DFT results

LiPa2PuS4 [P2/m] / r²SCAN / density of electronic states at ε$_F$: 0.49 per eV per atom
uranium cobalt boride UCo$_4$B [P6/mmm, hexagonal] / r²SCAN / lightness (L*): 82 / CIELAB red-green coordinate a*: 1 / CIELAB b*: 1 / C* (CIELAB color): 1